DFT results

r²SCAN+rVV10 predicts that the Y5AlTe4(100) surface [#87] (terminated by Te over Y) has a work function of 2.95 eV.

r2SCAN meta-GGA gives Ba4Mg3 [#139] a states at the Fermi level per eV per atom of its element (Ba 5d) of 1.00.

r2SCAN meta-GGA gives Ca2Pd2In [#15] an electrons per atom (filled shells, Pd 4d) of 9.5, a band centre from the Fermi level (filled shells, Pd 4d) of -3.00 eV, an electrons per atom (filled shells, In 5s) of 1.5, a band centre from the Fermi level (filled shells, In 5s) of -5.61 eV, an electrons per atom (filled shells, In 5p) of 2.7 and a band centre from the Fermi level (filled shells, In 5p) of -2.19 eV.

HSE06 hybrid DFT predicts that wolframite-type ZnWO4 (+1% biaxial strain parallel to (010)) has a calculated smallest direct gap of 4.505 eV, an energy relative to the unstrained cell of 1.782 meV/atom and a mean in-plane stress, positive in tension of 2.648 GPa.